DFT results

Calculations on orthorhombic Sr3Hf2(CN2)7 in C2221, No. 20 with r²SCAN yield a theoretical density of 3.54 g/cm³, an energy relative to competing phases of 4 meV atom⁻¹ and a cohesive energy (E_coh) of 6.12 eV/atom.
As measured, SrTe (Fm-3m) has a cohesive energy of 165 kcal/mol, or 3.58 eV per atom. As measured, SrTe (rock-salt, Fm-3m) has a density of 4.83 g/cm³. With r²SCAN, we obtain for hexagonal SrTe (strontium telluride) in P63/mmc, No. 194 a theoretical density of 4.68 g/cm³, an energy relative to competing phases of 63 meV atom⁻¹ and a cohesive energy (E_coh) of 4.01 eV/atom.
Experiment gives ThSe (Fm-3m) a density of 10.16 g/cm³ (NaCl type, X-ray density, X-ray diffraction). With r²SCAN, we obtain for cubic ThSe (thorium monoselenide) in Fm-3m, No. 225 a theoretical density of 9.84 g/cm³, a cohesive energy (E_coh) of 5.95 eV/atom and an electronic DOS g(E_F) of 0.72 per eV per atom.
With r2SCAN+rVV10, we obtain for monoclinic CuTe2I in P21/c, No. 14 a theoretical density of 5.90 g/cm³, an energy relative to competing phases of -24 meV atom⁻¹ and a cohesive energy (E_coh) of 2.79 eV/atom.
Calculations on CsB2F7 in P1 with PBE yield a theoretical density of 2.00 g/cm³ and a cohesive energy (E_coh) of 5.08 eV/atom.
With r2SCAN+rVV10, we obtain for Na2FeCl4 in Cmmm a theoretical density of 2.50 g/cm³ and a cohesive energy (E_coh) of 3.49 eV/atom.
With r²SCAN, we obtain for orthorhombic CaAl2Se4 in Cccm, No. 66 a theoretical density of 3.83 g/cm³ and a cohesive energy (E_coh) of 4.17 eV/atom.
Calculations on monoclinic Fe3F8 in C2/m, No. 12 with r2SCAN+U yield a theoretical density of 3.79 g/cm³ and an energy relative to competing phases of 79 meV atom⁻¹.